DFT results

With hybrid DFT (HSE06), we obtain for holes in tetragonal double perovskite TaHoBa2O6 a Seebeck coefficient at 300 K (doping 1e+18 per cm³) of 763 μV/K, a Seebeck coefficient at 300 K (doping 1e+19 per cm³) of 564 μV/K, a Seebeck coefficient at 300 K (doping 1e+20 per cm³) of 367 μV/K and a Seebeck coefficient at 300 K (doping 1e+21 per cm³) of 175 μV/K.
With r2SCAN + SOC, we obtain for electrons in CaInF5 (space group C2/c) a Seebeck coefficient at 300 K (doping 1e+18 per cm³) of -437 μV/K, a Seebeck coefficient at 300 K (doping 1e+19 per cm³) of -244 μV/K, a Seebeck coefficient at 300 K (doping 1e+20 per cm³) of -86 μV/K and a Seebeck coefficient at 300 K (doping 1e+21 per cm³) of -22 μV/K.
With HSE06 + SOC, we obtain for electrons in AgAlP2S6 (space group C2) a Seebeck coefficient at 300 K (doping 1e+18 per cm³) of -379 μV/K, a Seebeck coefficient at 300 K (doping 1e+19 per cm³) of -192 μV/K, a Seebeck coefficient at 300 K (doping 1e+20 per cm³) of -58 μV/K and a Seebeck coefficient at 300 K (doping 1e+21 per cm³) of -63 μV/K.
Calculations on n-type carriers in tetragonal ZrSrO3 (space group I4/mcm, No. 140) with r2SCAN + SOC yield a Seebeck coefficient at 300 K (doping 1e+18 per cm³) of -539 μV/K, a Seebeck coefficient at 300 K (doping 1e+19 per cm³) of -345 μV/K, a Seebeck coefficient at 300 K (doping 1e+20 per cm³) of -171 μV/K and a Seebeck coefficient at 300 K (doping 1e+21 per cm³) of -56 μV/K.
With HSE06 + SOC, we obtain for electrons in Ba2MgH6 (space group P-3m1) a Seebeck coefficient at 300 K (doping 1e+18 per cm³) of -485 μV/K, a Seebeck coefficient at 300 K (doping 1e+19 per cm³) of -293 μV/K, a Seebeck coefficient at 300 K (doping 1e+20 per cm³) of -135 μV/K and a Seebeck coefficient at 300 K (doping 1e+21 per cm³) of -55 μV/K.
Calculations on n-type carriers in CaSrAs2O7 (space group P-1, No. 2) with r2SCAN + SOC yield a Seebeck coefficient at 300 K (doping 1e+18 per cm³) of -402 μV/K, a Seebeck coefficient at 300 K (doping 1e+19 per cm³) of -211 μV/K and a Seebeck coefficient at 300 K (doping 1e+20 per cm³) of -68 μV/K.
With HSE06 + SOC, we obtain for electrons in Mg2CdSeS2 (space group Cmc21) a Seebeck coefficient at 300 K (doping 1e+18 per cm³) of -309 μV/K, a Seebeck coefficient at 300 K (doping 1e+19 per cm³) of -132 μV/K and a Seebeck coefficient at 300 K (doping 1e+20 per cm³) of -35 μV/K.
With HSE06 + SOC, we obtain for n-type carriers in BaMo2O11Se2 (space group Cmc21, No. 36) a Seebeck coefficient at 300 K (doping 1e+18 per cm³) of -625 μV/K, a Seebeck coefficient at 300 K (doping 1e+19 per cm³) of -427 μV/K, a Seebeck coefficient at 300 K (doping 1e+20 per cm³) of -234 μV/K and a Seebeck coefficient at 300 K (doping 1e+21 per cm³) of -67 μV/K.